| Crystal | Symmetry | Method | Re(ε) at 633 nm | Im(ε) at 633 nm |
|---|---|---|---|---|
| titanium nickel arsenide (Ti2NiAs) | P2_1/m, monoclinic | r2SCAN meta-GGA | 6.5 | 20 |
| neodymium platinum germanide (NdPt2Ge2) | P4/nmm, tetragonal | r2SCAN meta-GGA | -4.6 | 12 |
| BaNi2Al5 intermetallic | Immm, orthorhombic | r2SCAN meta-GGA | -0.67 | 14 |
| Ge5Se6 | C2/m, monoclinic | r2SCAN meta-GGA | 17 | 30 |
| Ca3Zn2Ga4 intermetallic | C2/m, monoclinic | r2SCAN meta-GGA | -3.9 | 19 |
| NiRh6Ir5 intermetallic | Cmmm, orthorhombic | r2SCAN meta-GGA | -33 | 37 |
| lanthanum titanium tantalum germanide (LaTiTaGe2) | I-4m2, tetragonal | r2SCAN meta-GGA | 4.7 | 19 |
| Mg2Pd3Cu intermetallic | P4/mmm, tetragonal | r2SCAN meta-GGA | -9.9 | 14 |
| BaIrZnGa2 | P4/mmm | r2SCAN meta-GGA | 12 | 12 |
| Ni6GeAs | P4/mmm, tetragonal | r2SCAN meta-GGA | -15 | 27 |
| barium silver tin sulfide (BaAgSn2S4) | Cmcm, orthorhombic | r2SCAN+rVV10 | 11 | 3.9 |
| Ag5Zn4Ga2 intermetallic | C2/m, monoclinic | r2SCAN meta-GGA | -24 | 20 |
| Ti5Fe4In intermetallic | P4/mmm, tetragonal | r2SCAN meta-GGA | 3.9 | 20 |
| bismuth tin sulfide (Bi2Sn5S8) | P-3m1, trigonal | r2SCAN+rVV10 | 21 | 20 |
| SrPd2Al2 intermetallic | P4/nmm, tetragonal | r2SCAN meta-GGA | -11 | 11 |
| rubidium scandium bismuth sulfide (Rb2Sc2Bi2S) | I4/mmm, tetragonal | r2SCAN+rVV10 | 8.0 | 7.3 |
| TiCrGaC | P-6m2 | r2SCAN meta-GGA | 6.5 | 23 |
| La3Zn9Al2 | Immm | r2SCAN meta-GGA | -3.3 | 29 |
| Mg2Au5 intermetallic | C2/c, monoclinic | r2SCAN meta-GGA | -20 | 10 |
| LiScPdAl intermetallic | F-43m, cubic | r2SCAN meta-GGA | 4.8 | 22 |
| calcium lanthanum hafnium arsenide (CaLa2HfAs4) | P2/m, monoclinic | r2SCAN+rVV10 | 8.0 | 11 |
| CaAu2Zn2Ga intermetallic | P-3m1, trigonal | r2SCAN meta-GGA | -14 | 19 |
| Mg2Zr2Zn15 intermetallic | R-3m, rhombohedral | r2SCAN meta-GGA | 5.2 | 28 |
| SnIn2SiP4 | Fmm2, orthorhombic | r2SCAN meta-GGA | 7.2 | 10 |